First-principles data

Ba2ZnAs2 (space group Ibam); r²SCAN+rVV10; bulk over shear modulus 1.95; longitudinal sound speed 3.67 km/s; transverse sound speed 2.03 km/s; mean sound speed 2.26 km/s; Debye temperature 216 K; minimum lattice thermal conductivity 0.44 W/(m K)
hexagonal K5LiAs2 (space group P6_3/mmc, #194); r²SCAN+rVV10; gap slope with pressure 102 meV/GPa; calculated gap slope with log volume -1.69 eV; calculated least direct gap slope with log volume -2.24 eV; hydrostatic bulk modulus 16.5 GPa
SrZrSbPO8 (space group Cm); SevenNet-0 (machine-learned potential); volume 15.8 Å³ per atom
tetragonal ScNiBN (space group P4/nmm, #129); r2SCAN; shear modulus 115 GPa; Young's modulus 293 GPa
alpha-ZrF4; r2SCAN; electron mass (in the ab plane) 3.5 m_e; electron mass (along c) 1.9 m_e
spinel CdMn2O4; r2SCAN; density 5.70 g/cm³; energy above competing phases -17 meV/atom; cohesive energy 4.57 eV/atom
tetragonal Ga3Zr8Si5Te8 (space group P-4m2, #115); r2SCAN; surface energy of the lowest termination of the easiest face 0.07 J/m²; work function of the lowest termination of the easiest face 4.89 eV
tetragonal LiTlMnI4 (space group I-4, #82); r²SCAN + SOC; orbital moments (spins along c, Mn) 0.030 μB
monoclinic ZnFe(PO4)2 (space group P2_1/m, #11); r²SCAN+U; magnetic moment 0.33 μB per atom
Hf3Ta2NbC6 (space group P-3m1), on the lattice of Ti3Ta2NbC6; PBEsol; resistivity from phonons at 300 K (in the basal plane) 11.63 μΩ cm; resistivity from phonons at 300 K (along c) 10.48 μΩ cm; electron-phonon coupling constant λ 0.427; electrons' mean free path at 300 K 9.545 nm
PtO2 (space group P63mc), interstitial Pt, in equilibrium with the phases into which the crystal would decompose; r²SCAN+rVV10 with HSE06 band edges (remark: further charges may be stable); formation energy with Fermi level in mid gap 4.69 eV
orthorhombic NbTiC2 (space group Pmmn, #59); PBEsol; bulk modulus 295 GPa
monoclinic Sc7Cl10 (space group C2/m, #12); r2SCAN; other spins edge below the valence band top 0.07 eV; other spins edge above the conduction band bottom 0.02 eV
rhombohedral Sc2InN2 (space group R3m, #160), nonmagnetic calculation; r2SCAN; formation energy -1.56 eV per atom
GdFeO3-type BiMnO3; r²SCAN+U; elastic constant (C11) 220 GPa; elastic constant (C12) 132 GPa; elastic constant (C13) 88.5 GPa; elastic constant (C22) 246 GPa; elastic constant (C23) 124 GPa; elastic constant (C33) 213 GPa
W3GaAl3Ge2 (space group C2); r2SCAN; reflectance (450 nm) 42 %; reflectance (550 nm) 44 %; reflectance (633 nm) 46 %; reflectance (650 nm) 46 %
orthorhombic SrPdIn2 (space group Cmcm, #63), dilute limit of Mn doping; r2SCAN (remark: it replaces In); heat of solution at saturation 0.38 eV; change of volume -1.2 Å³ per solute atom; solute moment 4.3 μB
tetragonal Mg5PdIn2Ga2 (space group P4/mbm, #127); r2SCAN; interband ε2 (0.5 eV) 189; interband ε2 (0.75 eV) 122; interband ε2 (1 eV) 76; interband ε2 (1.25 eV) 44; interband ε2 (1.5 eV) 31; interband ε2 (2 eV) 18
monoclinic Na2GeIrO6 (space group P2_1/c, #14); r2SCAN; density 6.60 g/cm³; energy above competing phases 88 meV/atom; cohesive energy 4.39 eV/atom
CaNb3S6 (space group P6322); r2SCAN; field gradient Vzz (Ca) -2.76 ×10²¹ V/m²; field gradient's asymmetry (Ca) 0.00; quadrupole coupling size (Ca) 2.73 MHz; highest NQR line (Ca) 0.584 MHz; field gradient Vzz (S) -2.47 ×10²¹ V/m²; field gradient's asymmetry (S) 0.43
monoclinic Ca2B6O11 (space group P2_1/c, #14), N atom occupying an O lattice site (N_O), at (0.11, 0.64, 0.03), Wyckoff 4e, for the growth condition that minimizes the defect's E_f; r²SCAN with HSE06 band edges; formation energy with Fermi level in mid gap 1.36 eV
MgCoSn2O6 (space group R3); r2SCAN; volume 11.3 Å³ per atom
LiCaYBr6 (space group P-31c), Mg on Y's site, in the growth that favours it most; r²SCAN+rVV10 with HSE06 band edges (remark: further charges may be stable); formation energy with Fermi level in mid gap 0.39 eV
Nb2MoRu (space group Fm-3m); r2SCAN; formation energy -0.28 eV per atom